Simulation summary

crystal	symmetry	method	remark	magnetic moment [μB per formula unit]
Cu3TlO2	No. 12	r²SCAN+U	-	0.00
V2BeO4	No. 227	DFT (PBE)	-	0.00
W2VSnSe8	P3m1	rev-vdW-DF2	another spin order may be lower	0.96
Ba4Zn2O	P4/nmm	DFT (PBEsol)	-	0.00
AlOF	Pmmn	r²SCAN+D4	-	0.00
YFeF6	C2/m	SCAN+rVV10	other calculations of this phase find no net moment	5.00
Cs2KSbF6	P4/nmm	r²SCAN+rVV10	-	0.00
Fe2PBr	No. 156	DFT-LDA	not the ground state	0.06
La2Si3O9	No. 176	r²SCAN0	-	0.00
LuFeNSe	P4/mmm	HSEsol	not the ground state	3.89
Y2Sr2NaAsS4	No. 12	r2SCAN meta-GGA	-	0.00
TlAuS2	P4/mbm	r2SCAN meta-GGA	-	0.00